{"formula": "Mn₂WSe₄", "sg": "P1", "case": "temperature: 300 K", "xc": "r2SCAN meta-GGA", "lattice thermal conductivity κ_L in the a direction [W/m-K]": 3.3, "κ_L,b [W/m-K]": 2.9, "lattice thermal conductivity κ_l in the c direction [W/m-K]": 2.5}
{"formula": "Mo12NiSi3", "sg": "Pmmm", "xc": "r2SCAN meta-GGA", "bulk modulus K [GPa]": 265}